Computed values

Crystal & Space group & System & Method & Result \\
\hline
Zr4P3Te2 & R-3m & wavelength: 633, thickness: 10 & r²SCAN+rVV10 & smallest principal plasma frequency ħω_p 0.82 eV; reflectance at 633 nm 42 %; −ε′/ε″ (633 nm) 0.00; CIELAB L* 71; a* (+ red, − green) 1; CIELAB b* -1 \\
AgNb2S4 & P3m1 & - & DFT (r2SCAN) & smallest principal plasma frequency ħω_p 0.49 eV; solar-weighted absorptance of a planar surface 66 %; −ε′/ε″ (633 nm) 0.00; reflectance at 633 nm 31 %; luminous transmittance in daylight (10 nm film) 50 % \\